DFT results

When trigonal POF3 [P-3m1] is calculated with CCSD(T), the E_latt from CCSD(T) is 40.6 kJ/mol.